First-principles data

At the DFT-r2SCAN level, LuU2SbO4 (space group P4/mmm) shows a ΔE_f of -3.05 eV/atom.
At the DFT (LDA) level, CSi3 (space group R3m) (remark: doubtful: it includes the strain energy of another functional's geometry) shows a ΔE_f of 0.28 eV/atom.
According to DFT-r2SCAN, cadmium(II) fluoride (CdF2) (space group P4_2/mnm) has a ΔE_f of -2.45 eV/atom. In experiments on CdF2 (Fm-3m), the formation enthalpy is -700.4 kJ/mol (298 K, fluorine bomb calorimetry).
At the DFT-r2SCAN level, Ca2(BH4)3Cl (space group C2221) shows a ΔE_f of -0.58 eV/atom.